Simulation summary

[HSE06] CdHgTe2 in I-42d: unit cell volume = 565.4 Å³, number of formula units Z = 4